Computed values

PBEsol gives Au1 Mo1 Zr2 in #225 a min. optical phonon freq. at Γ (imag. as negative) of 125.9 cm^-1, an electron-phonon mass enhancement parameter λ of 0.422 and a mean free path l_e of conduction electrons at 300 K of 5.054 nm.
MACE-MPA-0+D3(BJ) (machine-learned potential) predicts that ordered Cd₀.₄Zn₀.₆S₀.₈Se₀.₂ in #119 has a min. optical phonon freq. at Γ (imag. as negative) of 26.22 cm^-1.
PBEsol gives m-hafnium oxide a min. optical phonon freq. at Γ (imag. as negative) of 118.3 cm^-1, a lattice thermal conductivity (κ_xx + κ_yy + κ_zz)/3 at 300 K of 12.98 W m⁻¹ K⁻¹ and a mean κ_lat of the monoisotopic crystal at T = 300 K of 13.03 W m⁻¹ K⁻¹. In experiments on HfO2 (P21/c), the thermal conductivity is 1.14 W/(m K) (monoclinic).
PET-MAD-S 1.6 (machine-learned potential) predicts that Ag2 Ge1 Mg1 Se2 Te2 in #1 has a min. optical phonon freq. at Γ (imag. as negative) of 17.09 cm^-1.
HISS gives IrAl5 in Pmmm a min. optical phonon freq. at Γ (imag. as negative) of 112.4 cm^-1.
r2SCAN gives Bi1 N3 Nb3 Ta1 in #8 a min. optical phonon freq. at Γ (imag. as negative) of 58.36 cm^-1.
r2SCAN predicts that B2 C1 O1 in #122 (at a pressure of 2.5 GPa) has a min. optical phonon freq. at Γ (imag. as negative) of 356.5 cm^-1, an average high-frequency dielectric constant of 4.827, a n_avg (long-wavelength limit, mean over directions) of 2.197 and an optical anisotropy Δn (n_e − n_o) of 0.010.
MEAM (force field) gives MoPt2 in Immm (-1.6% biaxial strain in the (100) plane) a min. optical phonon freq. at Γ (imag. as negative) of 90.88 cm^-1.
PET-MAD-S 1.6 (machine-learned potential) gives Al4 As1 Ga3 P6 in #160 a min. optical phonon freq. at Γ (imag. as negative) of 41.93 cm^-1, a lattice thermal conductivity (κ_xx + κ_yy + κ_zz)/3 at 300 K of 38.15 W m⁻¹ K⁻¹, a κ_ph(300 K) perpendicular to the c axis of 45.10 W m⁻¹ K⁻¹, a κ_L along the c axis at 300 K of 24.25 W m⁻¹ K⁻¹ and a mean κ_lat of the monoisotopic crystal at T = 300 K of 38.86 W m⁻¹ K⁻¹.
PBEsol predicts that Cd3SSe2 in P3m1 has a min. optical phonon freq. at Γ (imag. as negative) of 21.98 cm^-1.
PBEsol0+SOC gives M-fergusonite lutetium niobate a min. optical phonon freq. at Γ (imag. as negative) of 116.4 cm^-1.
r2SCAN gives F6 Sb1 Sc1 in #148 a min. optical phonon freq. at Γ (imag. as negative) of 67.13 cm^-1.
PET-MAD-S 1.6 (machine-learned potential) gives Na1 Sb1 Sr1 in #216 a min. optical phonon freq. at Γ (imag. as negative) of 129.2 cm^-1, a lattice thermal conductivity (κ_xx + κ_yy + κ_zz)/3 at 300 K of 3.200 W m⁻¹ K⁻¹ and a mean κ_lat of the monoisotopic crystal at T = 300 K of 3.208 W m⁻¹ K⁻¹.
PBEsol gives Ag1 Au1 Ca2 O4 in #12 a min. optical phonon freq. at Γ (imag. as negative) of 80.27 cm^-1.
PBEsol predicts that Hf3 Ru1 in #71 has a min. optical phonon freq. at Γ (imag. as negative) of 90.41 cm^-1.
PBEsol gives stannite copper manganese tin sulfide in #121 ((110) biaxial strain, ε_∥ = +1.5%, ε_⊥ = 0) a min. optical phonon freq. at Γ (imag. as negative) of 74.49 cm^-1.
PBEsol predicts that Mn1 Nb2 V1 in #225 has a min. optical phonon freq. at Γ (imag. as negative) of 225.2 cm^-1.
PBEsol predicts that orthorhombic perovskite magnesium titanate has a min. optical phonon freq. at Γ (imag. as negative) of -128.5 cm^-1.
PET-MAD-S 1.6 (machine-learned potential) predicts that Mg1 Mo2 O4 in #227 has a min. optical phonon freq. at Γ (imag. as negative) of -590.9 cm^-1.
r2SCAN+D3(BJ) predicts that CaRe2O8 in P-3m1 (on the lattice of CaMn2O8) (remark: doubtful) has a min. optical phonon freq. at Γ (imag. as negative) of 55.51 cm^-1.
r2SCAN gives Cr3 N1 in #182 a min. optical phonon freq. at Γ (imag. as negative) of 133.9 cm^-1.
HSE06 predicts that Nb5Sb in Cmmm has a min. optical phonon freq. at Γ (imag. as negative) of 87.78 cm^-1.
MACE-MPA-0 (machine-learned potential) gives Sr2IrZn in R3m a min. optical phonon freq. at Γ (imag. as negative) of 76.02 cm^-1.
r2SCAN gives Cd4 Ga1 La2 Sn1 Zn2 in #21 (keeping the La₂Au₄Zn₂GaSn lattice) a min. optical phonon freq. at Γ (imag. as negative) of -33.45 cm^-1.
MACE-MPA-0 (machine-learned potential) gives Co5Al4Ge in P4/mmm (+1% uniaxial strain along [001]) a min. optical phonon freq. at Γ (imag. as negative) of 91.81 cm^-1.
PET-OMat-S (machine-learned potential) gives NaAgZnSiTe4 in I-4 a min. optical phonon freq. at Γ (imag. as negative) of 19.80 cm^-1.
HISS predicts that Ca2Cu3Si in R-3m has a min. optical phonon freq. at Γ (imag. as negative) of 94.85 cm^-1.
PBEsol gives SrYRu2Ge2 in P4mm a min. optical phonon freq. at Γ (imag. as negative) of 107.5 cm^-1, a ρ_ab (phonon-limited, 300 K) of 94.47 μΩ-cm, a c-axis ρ_e-ph at 300 K of 72.31 μΩ-cm, an electron-phonon mass enhancement parameter λ of 0.444 and a mean free path l_e of conduction electrons at 300 K of 2.614 nm.
PBEsol gives Ge1 Li2 Se2 Te1 in #44 ((001) biaxial strain, ε_∥ = +3%, ε_⊥ = 0) a min. optical phonon freq. at Γ (imag. as negative) of 56.43 cm^-1.
r2SCAN predicts that Hf1 N1 V2 in #129 (keeping the TiV₂N lattice) has a min. optical phonon freq. at Γ (imag. as negative) of 90.67 cm^-1.
PBEsol gives CdZnS2 in P3m1 (-1% biaxial strain in the (0001) plane) a min. optical phonon freq. at Γ (imag. as negative) of 51.09 cm^-1.
MACE-MPA-0 (machine-learned potential) gives Cd3 Nb1 in #221 a min. optical phonon freq. at Γ (imag. as negative) of 111.9 cm^-1.